Simulation summary

r2SCAN+U+rVV10 with independent particles and r2SCAN+U+rVV10's gap, where absorption reaches 1 per μm gives CaCuO2 (Cmcm) (remark: by direct transitions alone, 0.10 eV above the indirect gap) a photon energy at which the absorption coefficient reaches 1 μm⁻¹ of 2.04 eV.

r2SCAN+U with independent particles and r2SCAN+U's gap, where absorption reaches 1 per μm predicts that Sc3VO6 (R-3) (remark: by direct transitions alone, 0.21 eV above the indirect gap) has a photon energy at which the absorption coefficient reaches 1 μm⁻¹ of 1.60 eV.

r2SCAN with independent particles and HSE06's gap, where absorption reaches 1 per μm predicts that Li6Zn2In4Ga8Se12S5 (P3m1) has a photon energy at which the absorption coefficient reaches 1 μm⁻¹ of 1.74 eV.

r2SCAN with independent particles and HSE06's gap, where absorption reaches 1 per μm predicts that SrCaO4 (#12) (gap: HSE06, wavelength: 589, thickness: 500) has a photon energy at which the absorption coefficient reaches 1 μm⁻¹ of 5.09 eV.

r2SCAN with independent particles and HSE06's gap, where absorption reaches 1 per μm predicts that BiO2 (C2/c) (remark: by direct transitions alone, 0.16 eV above the indirect gap) has a photon energy at which the absorption coefficient reaches 1 μm⁻¹ of 2.41 eV.

r2SCAN with independent particles and HSE06's gap, where absorption reaches 1 per μm gives Nd2EuS4 (I-42d) a photon energy at which the absorption coefficient reaches 1 μm⁻¹ of 1.67 eV.

r2SCAN+U with independent particles and r2SCAN+U's gap, where absorption reaches 1 per μm gives VHfO4 (#12) (remark: by direct transitions alone, 0.11 eV above the indirect gap) a photon energy at which the absorption coefficient reaches 1 μm⁻¹ of 1.54 eV.

r2SCAN with independent particles and HSE06's gap, where absorption reaches 1 per μm gives Mg2AsI6Br (#2) a photon energy at which the absorption coefficient reaches 1 μm⁻¹ of 3.33 eV.